First-principles data

DFT-r2SCAN gives dysprosium monosulfide in No. 225 a g(EF) of 0.42 per eV per atom.
DFT-r2SCAN predicts that Mg8Pd2In in C2/m has a g(EF) of 0.28 per eV per atom.